Calculated properties

Calculations on Fe4F13 (C2/m, no. 12) with r2SCAN+U yield a unit cell volume of 435.2 Å³, a number of atoms in the cell of 34 and a volume per atom of 12.80 Å³. Calculations on Sr3GeN3 (R-3, no. 148) with r2SCAN+SOC yield a unit cell volume (hexagonal axes, Z = 6) of 794.8 Å³.